Within GGA-PBEsol, LiLuO2 (lithium lutetium oxide) in #141 is found to have a min. optical phonon freq. at Γ (imag. as negative) of 119.8 1/cm.
Li2MnSiO4 in #36 was studied in r2SCAN+U, where its max. atomic moment equals 4.05 Bohr magnetons, its saturation magnetisation μ_0M_s equals 0.00 T and its energy of the lowest non-ferromagnetic order relative to the ferromagnetic state equals -1.8 meV per magnetic atom.
Within PBEsol+D3(BJ), Cu2CdSnO4 (copper cadmium tin oxide) in #164 (at 8 GPa) is found to have a calculated band gap Eg of 0.0 eV.
Within r2SCAN+rVV10, YP12I3 in #36 is found to have a total magnetic moment per atom of 0.0 μB/atom.
CsAsF4 in #4 was studied in r²SCAN, where its enthalpy of formation equals -2.6 eV/atom.
the Nb-Ru-Zn compound NbRu2Zn in #225 was studied in isotropic Eliashberg theory in r2SCAN, where its r2SCAN-based critical temperature within the isotropic Migdal–Eliashberg formalism equals 1.2 K.
TaWSi (tantalum tungsten silicide) in #156 was studied in PET-MAD-S 1.6 (machine-learned potential), where its enthalpy of formation equals 0.2 eV/atom.
Cd(NH3)I in #12 was studied in HSE06+D3, where its enthalpy of formation equals -0.4 eV/atom.
Within GGA-PBE, a phenacite-type Ge3N4(0001) slab (6.2 Å film) is found to have a VBM depth below vacuum of 6.2 eV.
Within SevenNet-l3i5 (machine-learned potential), TaNbN (tantalum niobium nitride) in #156 is found to have a min. optical phonon freq. at Γ (imag. as negative) of 114.0 1/cm.
Within GGA-PBEsol, Pt2CuZn in P4/mmm is found to have a ρ_calc of 15.85 g/cm³ and a D(EF) of 0.38 per eV per atom.
Within r²SCAN, the Mn-Fe-Co compound MnFeCo2 in #225 is found to have a max. atomic moment of 3.15 Bohr magnetons, a saturation magnetisation μ_0M_s of 2.31 T, a modulus of the electron spin polarization P(EF) of 21 % and an energy of the lowest non-ferromagnetic order relative to the ferromagnetic state of 260 meV per magnetic atom.
Within PET-OMAD-S (machine-learned potential), CdSnS2 in P-4m2 is found to have an average volume per atom of 29 Å^3/atom.
zinc-blende ZnO (+1% biaxial strain in the (001) plane) was studied in GGA-PBEsol, where its incompressibility equals 144 GPa. When unstrained ZnO (hexagonal, P63mc) is measured, the bulk modulus is 143.5 GPa (single crystal, 293 K, Reuss value from single-crystal elastic constants).
In2NbS2 (indium niobium sulfide) in #160 was studied in r2SCAN+rVV10, where its transparency bandwidth above the lowest plasmon energy equals 0.00 eV, its width of the hyperbolic energy window equals 0.83 eV, its C* value in CIELAB colour space equals 13, its lightness L* equals 76, its a* value equals 13 and its CIELAB b* equals 4.
CsLi3F4 (cesium lithium fluoride) in #221 was studied in GGA-PBEsol, where its ⟨ε∞⟩ equals 2.198, its n_avg (long-wavelength limit, mean over directions) equals 1.483 and its Δn (ne − no) equals 0.000.